Simulation summary

## Cs2PbI4 in C2/m
r²SCAN+rVV10 results
band centre from the valence band top (filled shells, I 5p): -1.15 eV

## Nb2SiTe4 in P-1
r²SCAN+rVV10 results
band centre from the valence band top (filled shells, Te 5p): -3.31 eV

## Ba3Bi6GeSe13 in P21/m
r²SCAN+rVV10 results
band centre from the valence band top (filled shells, Ge 4s): -6.40 eV
electrons per atom (filled shells, Ge 4p): 1.8
electrons per atom (filled shells, Se 4p): 4.8
band centre from the valence band top (filled shells, Se 4p): -2.11 eV

## AgHg2PaI6 in P-3m1
r²SCAN+rVV10 results
band centre from the valence band top (filled shells, Pa 5f): -1.25 eV
electrons per atom (filled shells, I 5p): 5.1
band centre from the valence band top (filled shells, I 5p): -1.91 eV

## RbTlS2 in I4/mcm
r²SCAN+rVV10 results
band centre from the valence band top (filled shells, S 3p): -1.37 eV

## SrCeAgSe3 in Cmcm
r²SCAN+rVV10 results
band centre from the valence band top (filled shells, Se 4p): -2.96 eV

## Cs3(B12H12)I in R-3m
r²SCAN results
band centre from the valence band top (filled shells, I 5p): -0.28 eV

## CsRbSnTeS2 in C2/m
r²SCAN+rVV10 results
band centre from the valence band top (filled shells, S 3p): -1.89 eV